inverse spinel CuFe$_{2}$O$_{4}$ in Imma by r2SCAN+U -> volume of the unit cell (28 atoms) 297.1 Å³, volume per atom 10.61 Å³
Sr2RuH6 in Fm-3m by r²SCAN -> unit cell volume 437.4 Å³, number of atoms in the cell 36, volume per atom 12.15 Å³
Gd-Co-In compound Gd$_{4}$Co$_{2}$In$_{5}$ in P2/m by PBE+U -> conventional cell volume 268.5 Å³, number of formula units Z 1
zirconium germanide ZrGe in Pnma by HSE -> unit cell volume 148.9 Å³, number of formula units Z 4
CdInPS in R3m by r²SCAN -> unit cell volume (hexagonal axes, Z = 3) 307.2 Å³
zinc copper silicide ZnCuSi$_{2}$ in Pmn2$_{1}$ by PET-OMat-S (machine-learned potential) -> conventional cell volume 121.2 Å³, number of atoms in the cell 8
manganese mercury telluride MnHgTe$_{2}$ in R3m by PET-OMat-S (machine-learned potential) (remark: not the ground state) -> conventional cell volume (hexagonal axes, Z = 3) 410.4 Å³, volume per atom 34.20 Å³
radium lead selenide Ra$_{3}$Pb$_{2}$Se$_{2}$ in R$\bar{3}$m by r2SCAN+rVV10 -> cell volume (hexagonal axes) 827.2 Å³, number of formula units Z 3, volume per atom 39.39 Å³
PtAg2 in P-3m1 by r²SCAN -> unit-cell volume 48.99 Å³, number of atoms in the cell 3
TaMnRu2 in P4/mmm by GAM -> cell volume V 59.78 Å³, number of formula units Z 1
Re-Zn compound ReZn in R$\bar{3}$m by r²SCAN -> cell volume V (hexagonal axes) 174.5 Å³, number of formula units Z 6
Li-Y-Rh compound LiY$_{3}$Rh$_{2}$ in P$\bar{3}$m1 by r²SCAN -> conventional cell volume (Z = 2) 250.2 Å³, volume per atom 20.85 Å³
Na-Pb-Bi compound NaPbBi$_{2}$ in Cmm2 by r²SCAN -> unit-cell volume (Z = 2) 246.1 Å³, volume per atom 30.76 Å³
Ba-Pd-Sn compound BaPd$_{2}$Sn in Pmmn by r²SCAN -> cell volume V (8 atoms) 207.8 Å³
indium aluminum oxide InAlO$_{3}$ in I4/mcm by LDA -> unit-cell volume (Z = 4) 193.1 Å³
In2Al2AsSb3 in P-4m2 by HSE -> conventional cell volume 243.8 Å³, number of atoms in the cell 8
Sn$_{2}$Ge$_{3}$Se$_{2}$Te$_{2}$S in Cm by GGA-PBEsol -> unit cell volume 506.5 Å³, number of formula units Z 2, volume per atom 25.33 Å³
strontium manganese oxide Sr$_{4}$MnO$_{6}$ in R$\bar{3}$c by GGA-PBEsol -> unit-cell volume (hexagonal axes, Z = 6) 927.3 Å³
zavaritskite (BiOF) in P4/nmm by GGA-PBEsol -> cell volume (6 atoms) 90.54 Å³
(XeF2)(IF5) in I4/m by r2SCAN+rVV10 -> volume of the conventional unit cell 593.3 Å³, number of atoms in the cell 36
W3MoTe8 in Pmm2 by PBE+D3(BJ) -> unit-cell volume (12 atoms) 290.9 Å³
rock-salt VC by GGA-PBE -> cell volume V (Z = 4) 71.81 Å³
bismuth indium telluride BiInTe$_{3}$ in Cm by SevenNet-l3i5+D3(BJ) (machine-learned potential) (remark: doubtful) -> conventional cell volume 315.8 Å³, number of atoms in the cell 10
rubidium hafnium sulfide Rb$_{2}$HfS$_{3}$ in Pnma by r2SCAN+rVV10 -> unit cell volume (24 atoms) 721.9 Å³